Calculated properties

formula  symmetry  system  method  remark  result
tetragonal zirconium cobalt nickel silicide Zr₂CoNi₃Si₄  P4̄m2  -  r2SCAN + spin-orbit coupling  -  mL(Co) with spins along the c direction 0.040 μ_B
In2SbAs  I-42d  -  r2SCAN+rVV10  -  hull distance 9 meV/atom; crystal binding energy relative to isolated atoms 3.06 eV/atom; mass density 5.66 g/cc; energy of formation including the spin-orbit interaction -0.273 eV/atom
tetragonal Pd-Au-Zn compound PdAuZn  I4mm  +2.25% equibiaxial strain in (001), other strain components zero  r2SCAN  without LO-TO splitting  maximum zone-center phonon frequency (no LO-TO splitting) 174 1/cm
CuAuBi3  P21/m  -  r2SCAN  -  calculated band-gap energy 0.00 eV
orthorhombic manganese aluminum silicide Mn₂AlSi  Pmmm  -  r2SCAN  -  enthalpy of formation -0.29 eV/atom
monoclinic potassium lithium niobium oxide K₂LiNbO₄  C2/m  -  r2SCAN  -  EFG Vzz (Li) 0.12 ×10²¹ V/m²; EFG asymmetry parameter η at the Li site 0.35; magnitude of CQ(Li) 0.117 MHz; highest zero-field quadrupole resonance frequency of the Li nuclei 0.059 MHz; EFG Vzz (Nb) -4.94 ×10²¹ V/m²; EFG asymmetry parameter η at the Nb site 0.07
cubic Sr₆Ge₂NF  Fm3̄m  -  r2SCAN+rVV10  -  germanium 4s occupation number per atom 1.7; occupied Ge 4s band center relative to the valence band maximum -7.44 eV; germanium 4p occupation number per atom 4.3; occupied Ge 4p band center relative to the valence band maximum -1.27 eV; nitrogen 2p occupation number per atom 4.9; occupied N 2p band center relative to the valence band maximum -2.65 eV
Cu2BeGeS4  I-42m  neutral Be vacancy, Be-rich  r2SCAN  -  unrelaxed E_form 2.58 eV